Calculated properties

Crystal & Symmetry & Method & Result \\
\hline
cubic perovskite SnPbO$_{3}$ & - & SCAN & unit cell volume 67.59 Å³; number of formula units Z 1; volume per atom 13.52 Å³ \\
Co$_{7}$CaF$_{16}$ & I422 & DFT-HSE06 & unit cell volume 528.5 Å³; number of atoms in the cell 48 \\
Cr$_{2}$W$_{3}$ & P4/mmm & DFT-r2SCAN & unit cell volume 141.5 Å³; number of atoms in the cell 10; volume per atom 14.15 Å³ \\
MnB & I4$_{1}$/amd & DFT-r2SCAN & unit cell volume 134.4 Å³; number of atoms in the cell 16 \\